Simulation summary

r2SCAN predicts that the (Li_Zn–Si_Ga) defect complex in InGaZnO4 (indium gallium zinc oxide) [P2/m, no. 10] (long-range-ordered alloy) has a binding energy (Li_Zn′ + Si_Ga^• -> (Li_Zn–Si_Ga)^×, positive means attraction) of 0.45 eV.
r2SCAN+rVV10 predicts that Sr4SbAs2 [I-42d] has an electron occupation of the 4p subshell per arsenic atom of 4.8 and a centroid of the occupied As 4p PDOS (EF = 0) of -0.93 eV.
r2SCAN gives MoPd6Au [P4/mmm, no. 123] a bulk modulus of 194 GPa.
r2SCAN gives AgGa [Pnma, no. 62] a real permittivity ε′ at 633 nm of -20 and an absorptive part ε2 of the complex permittivity for 633 nm light of 31.
r2SCAN predicts that Cs3AlGe2O7 [C2/c, no. 15] has a wavenumber ν̃ of the most intense IR line of 795 1/cm, a highest infrared intensity among the vibrational modes of 1095 km/mol, a total IR intensity of 5965 km/mol and a max. polar LO freq. of 911 1/cm.
r2SCAN+rVV10 predicts that C6H6Cl2N2OPd [P21/c] has a ΔHf of -0.20 eV atom⁻¹.
HSE06 gives SrAu2SnS4 [I222, no. 23] a calculated band gap Eg of 1.55 eV.
r2SCAN predicts that interstitial H in Ga2AlP3 [Cmc21] has an Eb of one added H atom of -1.88 eV, a ΔV on adding one H atom of 4.1 Å3 and a net cell magnetic moment change ΔM for one added H atom of 1 μ_B.
PBEsol predicts that the LaAu4 (001) surface [I4/mmm, no. 139] (slab thickness = 7.2 Å) has an E_vac − EF of 3.80 eV.
r2SCAN+rVV10 gives FeGa3O6 [P-6m2] an energy above the lowest-energy combination of other phases of 105 meV/atom and a cohesive energy of 5.05 eV atom⁻¹.
r2SCAN predicts that BaC4O4 (barium squarate) [I4/mcm, no. 140] has a max. polar LO freq. of 1660 1/cm.
r2SCAN shifted to the HSE06 gap predicts that BaCa6O(PO4)4 [R-3m, no. 166] has a RI (long-wavelength limit) of 1.68, an optical dielectric constant of 2.83, a n(589 nm) of 1.70, a birefringence Δn at long wavelengths of 0.005, an optical anisotropy Δn (589 nm) of 0.005 and an Abbe's number of 67.
r2SCAN predicts that the Y2Co3Ru (0001) surface [R-3m, no. 166] has an E_vac − EF of 2.96 eV.
r2SCAN gives Ca2PmTaO6 [Pc, no. 7] an average Ca Bader charge of 1.59 e, an average Pm Bader charge of 2.19 e, an average Ta Bader charge of 2.99 e and an average O Bader charge of -1.39 e.
r2SCAN gives BaSr3Zr4O12 [Pm] (remark: signs depend on the cell's orientation) a piezo coefficient d31 of -1.9 pC/N, a piezo coefficient d32 of 0.0 pC/N, a piezo coefficient d33 of 1.9 pC/N and a piezo coefficient d35 of -0.4 pC/N.
r2SCAN+rVV10 predicts that Rb2TlTeSe [P21/m] has a density of states at the Fermi energy including spin-orbit interaction of 0.12 per eV per atom.